Computed values

r²SCAN gives a (101)-oriented CeRh2Ge2 surface [I4/mmm] (terminated by Ge over Rh) a shift of the outer Ge atoms toward the vacuum, relative to the slab midplane of 0.06 angstrom. r²SCAN+rVV10 predicts that a (100)-oriented C10H18Cu2N4O10 surface [P-1] (terminated by H (out of CuH2C) over H (out of HO2), N (out of NH), H (out of NH), 2 O (out of HO2), CuHC (out of CuH2C) and H) has a shift of the outer H atoms toward the vacuum, relative to the slab midplane of -0.26 angstrom. r²SCAN predicts that the (001) surface of Ba10Cu5O17 [P-1] (ending in half a plane of Cu over O and BaO) has a shift of the outer Cu atoms toward the vacuum, relative to the slab midplane of -0.49 angstrom. r²SCAN+rVV10 gives a (100)-oriented Ba2La2Se5 surface [Cmce] (terminated by Ba over 2 Se) a shift of the outer Ba atoms toward the vacuum, relative to the slab midplane of -0.18 angstrom. r²SCAN+rVV10 predicts that a (0001)-oriented hexagonal W2N3 surface (terminated by N over W) has a shift of the outer N atoms toward the vacuum, relative to the slab midplane of 0.00 angstrom. r²SCAN+rVV10 gives a (10-10)-oriented Ba4Ge3S9Cl2 surface [P63] (terminated by S (out of BaS) over half a plane of Cl, Ba (out of BaS) and S) a shift of the outer S atoms toward the vacuum, relative to the slab midplane of -0.02 angstrom. r²SCAN gives a (10-11)-oriented ZrFe6Ge4 surface [R-3m] (terminated by half a plane of Zr over Fe) a shift of the outer Zr atoms toward the vacuum, relative to the slab midplane of -0.36 angstrom. r²SCAN gives the (010) surface of LiZn(CO3)(OH) [Pmn21] (terminated by O over Zn) a shift of the outer O atoms toward the vacuum, relative to the slab midplane of -0.01 angstrom.